Simulation summary

Within r2SCAN+rVV10 and r2SCAN, tetragonal Sr₄SbPO (space group I4mm) is found to have an average longitudinal optical (LO) phonon energy of 27 meV. Within DFT (r2SCAN), monoclinic La-Au-In compound La₈AuIn₂ (space group C2/m) is found to have an average Bader volume per La atom of 30.5 Å^3, an average Bader volume per Au atom of 36.5 Å^3 and an average Bader volume per In atom of 39.7 Å^3. Within r2SCAN+rVV10 shifted to the HSE06 gap, monoclinic CsRb(O₂)Cl (space group Cm) is found to have a calculated onset–gap separation (E_onset − E_gap) of 2.60 eV, a direct absorption onset at α = 10 μm⁻¹ of 5.28 eV, an optical absorption coefficient for vertical transitions at a wavelength of 589 nm of 0.00 per μm and an ideal solar cell efficiency for a 0.5 μm thick absorber with direct absorption only of 0.3 %. Within DFT (r2SCAN), tetragonal tantalum germanide Ta₅Ge₃ (space group I4/mcm) is found to have a D_calc of 14.12 g/cm³, a formation energy ΔE_cp relative to the most competing phases of -52 meV per atom, a cohesive energy of 6.85 eV atom⁻¹ and a D(E_F) of 0.38 per eV per atom.